We ran an optimally tuned hybrid (PBE-based) on RaAl(BO3)F2 (P-62c) and found that its tuned fraction of short-range exact exchange is 36.7 % and its quadratic spread of the Wannier function used to tune the functional is 1.13 Å².